With r2SCAN, we obtain for monoclinic SrMgAl (C2/m, no. 12) a field gradient Vzz (Sr) of 3.70 ×10²¹ V/m², a field gradient's asymmetry (Sr) of 0.43, a quadrupole coupling size (Sr) of 27.3 MHz, a highest NQR line (Sr) of 4.48 MHz, a field gradient Vzz (Mg) of 0.39 ×10²¹ V/m² and a field gradient's asymmetry (Mg) of 0.44.

Calculations on trigonal CaMg<sub>2</sub>Si<sub>4</sub>As<sub>6</sub> (P312, no. 149) with PBEsol yield a density of 3.78 g/cm³ and an energy above competing phases of 109 meV/atom.

With r2SCAN, we obtain for monoclinic CaZn<sub>3</sub>F<sub>8</sub> (Cm, no. 8) an elastic constant (C11) of 111 GPa, an elastic constant (C12) of 66.7 GPa, an elastic constant (C13) of 48.3 GPa, an elastic constant (C22) of 146 GPa, an elastic constant (C23) of 53.8 GPa and an elastic constant (C33) of 143 GPa.

Calculations on Ge8Se7S (P-1) (at 300 K) with r²SCAN+rVV10 yield a frequency below which heat is carried (50%) of 40 cm-1 and a frequency below which heat is carried (90%) of 86 cm-1.

Calculations on HoPtSn (P-62m) with r2SCAN yield a colour CIELAB (L*) of 76, a colour CIELAB (a*) of 1, a colour CIELAB (b*) of 7 and a colour CIELAB (C*) of 7.

With r2SCAN, we obtain for largely disordered BeTi on a-HfSiO<sub>4</sub>, interfacial oxygen 4.5 nm⁻² (remark: a learned potential made the glass) a work function of the parted electrode of 3.676 eV.

Calculations on interstitial H in Na2Ta4O11 (R-3c) with DD-RSH-CAM yield a transition level above valence band (+1/-1) of 5.07 eV and a transition level below conduction band (+1/-1) of 1.13 eV.

With r2SCAN, we obtain for monoclinic B<sub>2</sub>TeO<sub>6</sub> (P2<sub>1</sub>/c, no. 14) an energy above hull of 114 meV/atom, a cohesive energy of 5.23 eV/atom, a density of 3.31 g/cm³ and a formation energy with spin-orbit coupling of -1.705 eV/atom.